First-principles data

| Compound | Space group | Functional | Result |
|---|---|---|---|
| Sc2HfO5 | Pnma | HSE06 | volume of the unit cell (Z = 4) 387.8 Å³; volume per atom 12.12 Å³ |
| Sr2Pt6SiAs | R-3m | r2SCAN | unit cell volume (hexagonal axes) 615.0 Å³; number of atoms in the cell 30 |